First-principles data

When PaSnI6 (space group C2/m) is calculated with r2SCAN+rVV10, the E_hull is 11 meV per atom, the cohesive energy per atom is 3.27 eV atom⁻¹, the calculated density is 5.25 g/cm³ and the DFT+SOC formation energy is -0.870 eV atom⁻¹.
When Ge3HfLa (space group P6_3/mmc) is calculated with DFT (r2SCAN), the La-5d N(EF) per eV per La atom is 0.17, the La-4f N(EF) per eV per La atom is 0.088, the Hf-5d N(EF) per eV per Hf atom is 0.39, the Ge-4s N(EF) per eV per Ge atom is 0.020 and the Ge-4p N(EF) per eV per Ge atom is 0.14.